Formula  Symmetry  Theory  Result
ordered Cd0.5Zn0.5S2C2N2  C2, monoclinic  DFT-r2SCAN  volume of the unit cell 850.4 Å³; number of atoms in the cell 28
Lu15ScTi7GeO40  P1, triclinic  r2SCANh  volume of the unit cell 884.5 Å³; number of atoms in the cell 64; volume per atom 13.82 Å³
calcium scandium niobium oxide (Ca2ScNbO6)  Fm-3m, cubic  DFT-HSE06  volume of the unit cell 511.3 Å³; number of formula units Z 4; volume per atom 12.78 Å³
HfZr7Mo16O64  C2/m  rev-vdW-DF2  volume of the unit cell 2797 Å³; number of formula units Z 2
Zn3AlPS3  R3m, rhombohedral  DFT-r2SCAN  volume of the unit cell (hexagonal axes) 475.0 Å³; number of atoms in the cell 24; volume per atom 19.79 Å³
Fe4ZnGa3  R-3m  DFT-PBEsol  volume of the unit cell (hexagonal axes, 24 atoms) 279.9 Å³
vanadium sulfide (V17S32)  R3m, rhombohedral  DFT-r2SCAN  volume of the unit cell (hexagonal axes) 2645 Å³; number of atoms in the cell 147
indium scandium gold silicide (InScAu2Si2)  P-6m2, hexagonal  DFT-r2SCAN  volume of the unit cell 109.9 Å³; number of formula units Z 1
tantalum germanide (TaGe)  Fm-3m, cubic  DFT-PBEsol  volume of the unit cell 140.5 Å³; number of formula units Z 4; volume per atom 17.57 Å³
Ca-Mg-Pd compound Ca2MgPd2  Immm, orthorhombic  DFT-r2SCAN  volume of the unit cell 226.4 Å³; number of formula units Z 2
barium strontium gallium fluoride (BaSrGa2F10)  Imm2, orthorhombic  DFT-PBEsol  volume of the unit cell 446.2 Å³; number of formula units Z 2; volume per atom 15.94 Å³
Li3ScO2(N3)2  C2/m, monoclinic  DFT-r2SCAN  volume of the unit cell (24 atoms) 245.3 Å³
Zr6AlGa2N3  C2/m  DFT-HSE06  volume of the unit cell 385.2 Å³; number of formula units Z 2
CoTi2Si2  C2/m  DFT-r2SCAN  volume of the unit cell (Z = 4) 274.8 Å³; volume per atom 13.74 Å³
SrAg2Al3  P6/mmm  SG4  volume of the unit cell (Z = 1) 118.7 Å³
Al2Si2S3O3  P1, triclinic  DFT (LDA)  volume of the unit cell 140.1 Å³; number of formula units Z 1
MoRu3NiSi7  Pmm2  optPBE-vdW  volume of the unit cell 183.3 Å³; number of formula units Z 1
Li6H5F  C2/m, monoclinic  DFT-PBEsol  volume of the unit cell 190.8 Å³; number of formula units Z 2
Ni-Zn-Ga-Al compound Ni18ZnGa11Al6  P-62m, hexagonal  DFT-r2SCAN  volume of the unit cell 498.2 Å³; number of atoms in the cell 36; volume per atom 13.84 Å³
strontium gold silicide (SrAuSi)  P63/mmc, hexagonal  PET-OMat-S (machine-learned potential)  volume of the unit cell (Z = 2) 149.3 Å³
manganese arsenide  P63/mmc, hexagonal  DFT-r2SCAN  volume of the unit cell 214.2 Å³; number of formula units Z 6; volume per atom 17.85 Å³
scandium aluminum tantalum oxide (ScAlTa2O8)  Cmmm, orthorhombic  r2SCAN+rVV10  volume of the unit cell (24 atoms) 263.8 Å³
MgScTi  I4mm  DFT-r2SCAN  volume of the unit cell 127.1 Å³; number of atoms in the cell 6
lead manganese iodide (PbMn2I8)  C2/m, monoclinic  r2SCAN+U+rVV10  volume of the unit cell 983.4 Å³; number of atoms in the cell 22; volume per atom 44.70 Å³
Ru-Cu-Al compound Ru2CuAl6  C2/c, monoclinic  DFT-r2SCAN  volume of the unit cell 591.5 Å³; number of formula units Z 4
Ti-Al compound Ti2Al5  R-3m, rhombohedral  DFT-r2SCAN  volume of the unit cell (hexagonal axes, 21 atoms) 345.4 Å³; volume per atom 16.45 Å³
cadmium zinc vanadium oxide (CdZnV2O7)  C2, monoclinic  PET-OMat-S (machine-learned potential)  volume of the unit cell (22 atoms) 302.5 Å³
W-Rh compound WRh2  Immm, orthorhombic  r2SCAN+SOC  volume of the unit cell (6 atoms) 86.04 Å³; volume per atom 14.34 Å³
titanium telluride (Ti3Te2)  I4/mmm, tetragonal  vdW-DF2  volume of the unit cell 249.9 Å³; number of atoms in the cell 10; volume per atom 24.99 Å³
ordered PbZr0.5Ti0.5O3  P4/mmm, tetragonal  DFT-PBEsol  volume of the unit cell (10 atoms) 131.9 Å³
copper zinc phosphide (CuZn4P3)  Cm, monoclinic  DFT-r2SCAN  volume of the unit cell 270.6 Å³; number of formula units Z 2
PtPd3Au2  P4/mmm  EAM (force field)  volume of the unit cell (6 atoms) 92.78 Å³